According to rev-vdW-DF2, TlF [P63/mmc] has an energy difference ΔE with respect to the Pbcm phase of 83.19 meV/atom.